First-principles data

CaRh2P2 (P-3m1)
functional: r2SCAN meta-GGA
absorption of a small sphere in water (400 to 700 nm): 17 μm²/μm³
absorption of a small sphere in water (700 to 1350 nm): 10 μm²/μm³

YCu2Zn (Pnma)
functional: r2SCAN meta-GGA
absorption of a small sphere in water (400 to 700 nm): 18 μm²/μm³
absorption of a small sphere in water (700 to 1350 nm): 5.2 μm²/μm³